Simulation summary

With PBE0, we obtain for Al1 Ga2 In1 O6 (P1) a conventional cell volume of 206.7 Å³ and a number of formula units Z of 2. Calculations on H2 K2 O5 Te1 (P-1) with PBEsol yield a conventional cell volume of 305.2 Å³ and a number of formula units Z of 2. Calculations on Ba4 Ge3 Hf1 O12 (P4/mmm) with MACE-MPA-0 (machine-learned potential) yield a volume of the conventional unit cell (20 atoms) of 261.4 Å³. Calculations on Br6 Cs1 Ni1 V1 (C2) with r2SCAN+U+rVV10 yield a unit-cell volume of 610.0 Å³ and a number of formula units Z of 2. Calculations on CuCdAlS3 (Cm) with optB88-vdW yield a unit cell volume of 255.8 Å³, a number of atoms in the cell of 12 and a volume per atom of 21.31 Å³. With PET-OMat-S (machine-learned potential), we obtain for InGa2PAs2 (I-4m2) a conventional cell volume (12 atoms) of 295.2 Å³. Calculations on Al1 Cd1 Sb1 Se1 (R3m) with HSE06 yield a unit cell volume (hexagonal axes) of 348.4 Å³ and a number of formula units Z of 3. Calculations on C18H12O4S4 (P-1) with r2SCAN+rVV10 yield a unit-cell volume (Z = 1) of 404.3 Å³. Calculations on anti-ThCr2Si2-type Gd2BiO2 with r2SCAN yield a volume of the unit cell (Z = 2) of 208.4 Å³. With r2SCAN, we obtain for Fe1 Ga1 Y1 (Imma) a cell volume (12 atoms) of 217.7 Å³ and a volume per atom of 18.14 Å³. With r2SCAN, we obtain for beta-Sn a unit cell volume (4 atoms) of 110.3 Å³. Calculations on CsBi2BS5 (P21/m) with r2SCAN+rVV10 yield a volume of the unit cell of 457.6 Å³ and a number of formula units Z of 2. With PBEsol, we obtain for wurtzite GaAs (P63mc) a cell volume (Z = 2) of 92.02 Å³. Calculations on Mn1 O3 V1 (Cc) with r2SCAN+rVV10 yield a unit-cell volume (20 atoms) of 201.8 Å³ and a volume per atom of 10.09 Å³. Calculations on Mn1 Ni2 (C2/m) with PBEsol yield a unit cell volume of 64.52 Å³ and a number of atoms in the cell of 6. Calculations on Cd1 Cu1 Mg1 Se4 Zn1 (I-4) with r2SCAN yield a cell volume V of 390.7 Å³ and a number of formula units Z of 2.